Calculations on the (11$\bar{2}$0) face of SnGe$_3$Se$_3$Te (R3m) (8.1 Å thick film) with HISS+SOC yield a computed E$_g$^dir of 1.502 eV.
With r2SCAN, we obtain for Eu$_6$AsO$_{12}$ (R$\bar{3}$) a per-atom electron population of the occupied Eu(5d) states of 1.2, a mean energy of the filled europium 5d states measured from the Fermi level of -2.91 eV, a per-atom electron population of the occupied Eu(4f) states of 6.2, a mean energy of the filled europium 4f states measured from the Fermi level of -1.05 eV, a per-atom electron population of the occupied As(4s) states of 0.7 and a mean energy of the filled arsenic 4s states measured from the Fermi level of -9.04 eV.
Calculations on MnW$_5$Si$_2$ (P$\bar{4}$m2) with RPA@PBEsol (remark: doubtful: it includes the strain energy of another functional's geometry) yield an E$_f$ of -0.02 eV per atom.
Calculations on BaZn$_2$Ga (Amm2) with r2SCAN (remark: metallic, and in good metals electrons carry most of the heat) yield a bulk modulus divided by modulus of rigidity of 2.03, a P-wave velocity V$_P$ of 3.54 km s⁻¹, a transverse speed of sound of 1.93 km s⁻¹, a mean sound velocity v$_m$ of 2.15 km s⁻¹, a θ$_{Debye}$ of 222 K and a κ$_L$,min of 0.50 W/m·K.